{"compound": "Sc2AsSe", "space_group": "P63/mmc", "system": "neutral Se vacancy, Se-rich", "method": "r2SCAN", "defect formation energy without geometry optimisation [eV]": 4.85, "change in total magnetic moment [Bohr magnetons]": 0.0}